DFT results

compound, space group, method, remark, M_tot per f.u. [μB]
Co₇Cu, "Imm2, orthorhombic", DFT-PBEsol, another spin order may be lower, 11.18
Br₃I₂Nb, "Pmmn, orthorhombic", HSE06+D3, -, 0.00
Hf10MnSb5, I422, DFT-r2SCAN, -, 0.00
IPZn₂, "I-42d, tetragonal", DFT-r2SCAN, -, 0.00